formula; symmetry; method; result
KGe3As3; Pnma; r²SCANh; "cell volume 753.5 Å³; number of atoms in the cell 28; volume per atom 26.91 Å³"
CuGa2RhS5; Pc; r²SCAN+rVV10; "unit cell volume 671.8 Å³; number of atoms in the cell 36; volume per atom 18.66 Å³"
Ba3Sn3N4; P4/nmm; r2SCAN meta-GGA; "volume of the conventional unit cell (20 atoms) 446.8 Å³; volume per atom 22.34 Å³"
Li2CrCoP2; P-4m2; WC; unit cell volume (Z = 1) 81.80 Å³
Y2ScIrAl3Sn2; Amm2; r2SCAN meta-GGA; volume of the conventional unit cell (Z = 2) 379.0 Å³
Ge3ZnO4; Cmmm; DFT (PBE); "unit cell volume 201.7 Å³; number of atoms in the cell 16"
Na2H4InO4Cl; P4/nmm; r2SCAN meta-GGA; "unit-cell volume (24 atoms) 313.1 Å³; volume per atom 13.05 Å³"
GeNi3Si2; P4mm; HSE06 hybrid DFT; unit cell volume (Z = 1) 75.12 Å³
Hf7Si; C2/m; r2SCAN meta-GGA; "unit-cell volume 3357 Å³; number of formula units Z 20"
TaCuZn2; P4/mmm; DFT (PBEsol); conventional cell volume (4 atoms) 55.57 Å³
Ti2CS; P6_3/mmc; DFT (PBEsol); "unit cell volume 96.65 Å³; number of formula units Z 2; volume per atom 12.08 Å³"
Ir3Fe3Cu2; Cmmm; DFT (PBEsol); "unit cell volume (16 atoms) 198.8 Å³; volume per atom 12.43 Å³"
SrCu2Ge2; P4/nmm; r2SCAN meta-GGA; "unit-cell volume 184.1 Å³; number of formula units Z 2"
NaNiTl2F6; I4/mmm; SOGGA; unit cell volume (Z = 2) 288.8 Å³
Cu2AuSn4; R-3m; r2SCAN meta-GGA; "unit cell volume (hexagonal axes) 445.4 Å³; number of atoms in the cell 21"
L10 TiIr; -; r2SCAN meta-GGA; cell volume V (2 atoms) 29.72 Å³
TaCu; R-3m; DFT (PBE); cell volume V (hexagonal axes, 6 atoms) 94.31 Å³
LaOs2Cu2C; P4/mmm; r2SCAN meta-GGA; conventional cell volume (Z = 1) 92.58 Å³
Mn4As3; C2/m; r2SCAN meta-GGA; volume of the conventional unit cell (28 atoms) 479.1 Å³
CdMgZnTe3; Cm; SevenNet-0 (machine-learned potential); "unit cell volume 399.9 Å³; number of formula units Z 2"
Hg3W8S16; P-3m1; r2SCAN meta-GGA; "conventional cell volume 572.9 Å³; number of formula units Z 1"
SnSiO4; Cmmm; PBEsol+U; unit cell volume (12 atoms) 120.9 Å³
Mg7VO8; Fm-3m; r2SCAN meta-GGA; "conventional cell volume 601.6 Å³; number of formula units Z 4"
TiNbNi2Zn2; P-3m1; r2SCAN meta-GGA; conventional cell volume (Z = 1) 80.41 Å³
NaIn2I3; Immm; MACE-MPA-0 (machine-learned potential); "unit cell volume 494.0 Å³; number of formula units Z 2"
Zn2TeS; I-42d; r²SCAN+rVV10; "unit cell volume 374.2 Å³; number of formula units Z 4; volume per atom 23.39 Å³"
AuNiO2; R-3m; PET-OMat-S (machine-learned potential); "conventional cell volume (hexagonal axes) 143.9 Å³; number of formula units Z 3"
Sr2P7I; P2_13; r²SCAN+rVV10; "volume of the conventional unit cell 985.2 Å³; number of atoms in the cell 40; volume per atom 24.63 Å³"
Sr3TiAl2O9; P-3m1; HSE06 hybrid DFT; unit cell volume (15 atoms) 168.2 Å³
iridium hexafluoride; R-3; HSE06 hybrid DFT; unit-cell volume (hexagonal axes, 21 atoms) 409.3 Å³
lead(II) oxide; P6_3/mmc; r2SCAN meta-GGA; "conventional cell volume 69.58 Å³; number of formula units Z 2"
CdZr(PO4)2; C2/m; HSE06 hybrid DFT; "cell volume 321.8 Å³; number of formula units Z 2"